Calculated properties

With r2SCAN meta-GGA, we obtain for hexagonal ScCo₂C (scandium cobalt carbide) (P6₂22, #180) a bulk modulus B of 189 GPa.